DFT results

## Mo$_2$RuSe$_4$ (P-1), electrons in the conduction band
HSE06 + SOC results
maximum PF/τ at 300 K with a Seebeck coefficient of at least 100 μV/K in magnitude: 6.3 ×10¹⁰ W/(m K² s)

## ZnGa2Se4 (P-42m), holes
r2SCAN + SOC results
maximum PF/τ at 300 K with a Seebeck coefficient of at least 100 μV/K in magnitude: 14 ×10¹⁰ W/(m K² s)

## Sn$_2$CsBr$_5$ (I4/mcm), electrons in the conduction band
HSE06 + SOC results
max. power factor/τ (T = 300 K): 12 ×10¹⁰ W/(m K² s)
max. power factor/τ (T = 600 K): 25 ×10¹⁰ W/(m K² s)
max. power factor/τ (T = 900 K): 40 ×10¹⁰ W/(m K² s)

## GaInMgF$_6$ (P312), free holes
r2SCAN + SOC results
max. power factor/τ (T = 300 K): 9.8 ×10¹⁰ W/(m K² s)
max. power factor/τ (T = 600 K): 23 ×10¹⁰ W/(m K² s)
max. power factor/τ (T = 900 K): 29 ×10¹⁰ W/(m K² s)

## HfBaN$_2$ (P4/nmm), free holes
r2SCAN + SOC results
max. power factor/τ (T = 300 K): 22 ×10¹⁰ W/(m K² s)
max. power factor/τ (T = 600 K): 61 ×10¹⁰ W/(m K² s)
max. power factor/τ (T = 900 K): 95 ×10¹⁰ W/(m K² s)

## Ag$_2$CaF$_8$ (I422), free holes
HSE06 + SOC results
max. power factor/τ (T = 300 K): 9.8 ×10¹⁰ W/(m K² s)
max. power factor/τ (T = 600 K): 21 ×10¹⁰ W/(m K² s)
max. power factor/τ (T = 900 K): 24 ×10¹⁰ W/(m K² s)

## Al$_2$BaP$_2$ (P2$_1$/c), electrons in the conduction band
r2SCAN + SOC results
remark: The undoped crystal's own electrons and holes change the coefficient by 10 μV/K or more up to 10¹⁸ per cm³ at 900 K, and the second set's often at heavier doping and lower temperature too. Those values hang on the gap, and on giving electrons and holes the same relaxation time. r2SCAN usually makes a gap too narrow. HSE06 gives these bands a gap of 1.56 eV
max. power factor/τ (T = 300 K): 12 ×10¹⁰ W/(m K² s)
max. power factor/τ (T = 600 K): 29 ×10¹⁰ W/(m K² s)
max. power factor/τ (T = 900 K): 41 ×10¹⁰ W/(m K² s)

## beta-AuSe, electrons in the conduction band
HSE06 + SOC results
max. power factor/τ (T = 300 K): 8.8 ×10¹⁰ W/(m K² s)
max. power factor/τ (T = 600 K): 21 ×10¹⁰ W/(m K² s)
max. power factor/τ (T = 900 K): 35 ×10¹⁰ W/(m K² s)

## ordered CdSe$_{0.25}$S$_{0.75}$ (R3m), electrons in the conduction band
HSE06 + SOC results
max. power factor/τ (T = 300 K): 1.6 ×10¹⁰ W/(m K² s)
max. power factor/τ (T = 600 K): 4.3 ×10¹⁰ W/(m K² s)
max. power factor/τ (T = 900 K): 7.8 ×10¹⁰ W/(m K² s)

## MgS (R3m), electrons in the conduction band
r2SCAN + SOC results
maximum PF/τ at 300 K with a Seebeck coefficient of at least 100 μV/K in magnitude: 2.2 ×10¹⁰ W/(m K² s)

## NbYO$_4$ (P2/c), free holes
r2SCAN + SOC results
max. power factor/τ (T = 300 K): 6.2 ×10¹⁰ W/(m K² s)
max. power factor/τ (T = 600 K): 23 ×10¹⁰ W/(m K² s)
max. power factor/τ (T = 900 K): 37 ×10¹⁰ W/(m K² s)

## ordered Sb$_2$Se$_{0.75}$S$_{2.25}$ (P-1), electrons in the conduction band
r2SCAN + SOC results
max. power factor/τ (T = 300 K): 11 ×10¹⁰ W/(m K² s)
max. power factor/τ (T = 600 K): 21 ×10¹⁰ W/(m K² s)
max. power factor/τ (T = 900 K): 27 ×10¹⁰ W/(m K² s)

## behoite (BeO$_2$H$_2$), free holes
r2SCAN + SOC results
max. power factor/τ (T = 300 K): 14 ×10¹⁰ W/(m K² s)
max. power factor/τ (T = 600 K): 25 ×10¹⁰ W/(m K² s)
max. power factor/τ (T = 900 K): 28 ×10¹⁰ W/(m K² s)

## InAuS$_2$ (P6$_3$/mmc), electrons in the conduction band
r2SCAN + SOC results
maximum PF/τ at 300 K with a Seebeck coefficient of at least 100 μV/K in magnitude: 2.6 ×10¹⁰ W/(m K² s)
maximum PF/τ at 600 K with a Seebeck coefficient of at least 100 μV/K in magnitude: 21 ×10¹⁰ W/(m K² s)

## CaTiTeO6 (P312), holes
r2SCAN + SOC results
remark: The holes are so heavy that they may hop rather than move in bands, which the calculation assumes
max. power factor/τ (T = 300 K): 15 ×10¹⁰ W/(m K² s)
max. power factor/τ (T = 600 K): 19 ×10¹⁰ W/(m K² s)
max. power factor/τ (T = 900 K): 19 ×10¹⁰ W/(m K² s)

## K2CdP2O7 (C2/c), electrons
HSE06 + SOC results
max. power factor/τ (T = 300 K): 3.0 ×10¹⁰ W/(m K² s)
max. power factor/τ (T = 600 K): 8.3 ×10¹⁰ W/(m K² s)
max. power factor/τ (T = 900 K): 14 ×10¹⁰ W/(m K² s)

## Ga$_2$InSb$_3$ (Cc), electrons in the conduction band
HSE06 + SOC results
maximum PF/τ at 300 K with a Seebeck coefficient of at least 100 μV/K in magnitude: 10 ×10¹⁰ W/(m K² s)

## La2SnO5 (Pbam), holes
HSE06 + SOC results
max. power factor/τ (T = 300 K): 11 ×10¹⁰ W/(m K² s)
max. power factor/τ (T = 600 K): 21 ×10¹⁰ W/(m K² s)
max. power factor/τ (T = 900 K): 25 ×10¹⁰ W/(m K² s)

## Cu3AsO4 (I-42m), holes
r2SCAN + SOC results
remark: The undoped crystal's own electrons and holes change the coefficient by 10 μV/K or more up to 10²¹ per cm³ at 300 K, up to 10²¹ at 600 K and up to 10²¹ at 900 K, and the second set's often at heavier doping and lower temperature too. Those values, of which some even have their sign reversed, hang on the overlap, and on giving electrons and holes the same relaxation time. r2SCAN can close a real gap. HSE06 gives these bands a gap of 0.39 eV
max. power factor/τ (T = 300 K): 0.42 ×10¹⁰ W/(m K² s)

## AgCuIn2Te4 (I-42m), electrons
r2SCAN + SOC results
remark: The undoped crystal's own electrons and holes change the coefficient by 10 μV/K or more up to 10¹⁹ per cm³ at 600 K and up to 10¹⁹ at 900 K, and the second set's often at heavier doping and lower temperature too. Those values hang on the gap, and on giving electrons and holes the same relaxation time. r2SCAN usually makes a gap too narrow. HSE06 gives these bands a gap of 0.52 eV
maximum PF/τ at 300 K with a Seebeck coefficient of at least 100 μV/K in magnitude: 3.3 ×10¹⁰ W/(m K² s)
maximum PF/τ at 600 K with a Seebeck coefficient of at least 100 μV/K in magnitude: 12 ×10¹⁰ W/(m K² s)

## GeSeS (Pmm2), electrons in the conduction band
r2SCAN + SOC results
remark: The undoped crystal's own electrons and holes change the coefficient by 10 μV/K or more up to 10¹⁹ per cm³ at 600 K and up to 10¹⁹ at 900 K, and the second set's often at heavier doping and lower temperature too. Those values hang on the gap, and on giving electrons and holes the same relaxation time. r2SCAN usually makes a gap too narrow. HSE06 gives these bands a gap of 0.92 eV
maximum PF/τ at 300 K with a Seebeck coefficient of at least 100 μV/K in magnitude: 4.5 ×10¹⁰ W/(m K² s)
maximum PF/τ at 600 K with a Seebeck coefficient of at least 100 μV/K in magnitude: 24 ×10¹⁰ W/(m K² s)
maximum PF/τ at 900 K with a Seebeck coefficient of at least 100 μV/K in magnitude: 49 ×10¹⁰ W/(m K² s)

## zinkosite (ZnSO$_4$), electrons in the conduction band
HSE06 + SOC results
max. power factor/τ (T = 300 K): 2.9 ×10¹⁰ W/(m K² s)
max. power factor/τ (T = 600 K): 7.9 ×10¹⁰ W/(m K² s)
max. power factor/τ (T = 900 K): 14 ×10¹⁰ W/(m K² s)

## BaIn$_2$P$_4$O$_{14}$ (C2/c), free holes
r2SCAN + SOC results
remark: The holes are so heavy that they may hop rather than move in bands, which the calculation assumes
max. power factor/τ (T = 300 K): 6.2 ×10¹⁰ W/(m K² s)
max. power factor/τ (T = 600 K): 6.2 ×10¹⁰ W/(m K² s)
max. power factor/τ (T = 900 K): 5.8 ×10¹⁰ W/(m K² s)

## PbSe (P6$_3$mc), free holes
HSE06 + SOC results
max. power factor/τ (T = 300 K): 5.1 ×10¹⁰ W/(m K² s)
max. power factor/τ (T = 600 K): 18 ×10¹⁰ W/(m K² s)
max. power factor/τ (T = 900 K): 35 ×10¹⁰ W/(m K² s)